First-principles data

r2SCAN+U predicts that MgCoCr4O8 (F-43m) has a bulk modulus of 192 GPa.

MACE-MPA-0 (machine-learned potential) gives NaLaSnO4 (P4/nmm) a bulk modulus of 102 GPa.

DFT (PBEsol) gives La2Zn3Ge (Pmm2) a bulk modulus of 68 GPa.

r2SCAN+U+rVV10 predicts that Mn3TiO8 (R-3m) has a bulk modulus of 80 GPa.

DFT (PBEsol) predicts that Ni2Ir3Ge3 (Pbam) has a bulk modulus of 193 GPa.

PET-OMat-S (machine-learned potential) gives In2AlAs2Sb (Cm) a bulk modulus of 49 GPa.

r2SCAN+rVV10 gives La3MgGaSe7 (P63) a bulk modulus of 52 GPa.

SevenNet-l3i5 (machine-learned potential) gives MgZnGeO4 (Imma) a bulk modulus of 161 GPa.